Simulation summary

* CaAsO2Cl (P21/m): r2SCAN m_h* at 2° from [101] 1.2 m_e, b-axis hole effective mass 1.5 m_e, m_h* at 7° from [10−1] 4.8 m_e